First-principles data

NpRh3 (Pm-3m), 237Np Mössbauer spectrum by r²SCAN → neptunium isomer shift referenced to NpAl2 -32 mm/s
CaNpRh5P2 (P4/mmm), 237Np Mössbauer spectrum by r²SCAN → neptunium isomer shift referenced to NpAl2 -30 mm/s
potassium neptunium zirconium sulfide (K2NpZr2S6) (C2/m), 237Np Mössbauer spectroscopy by r2SCAN+rVV10 → neptunium isomer shift referenced to NpAl2 13 mm/s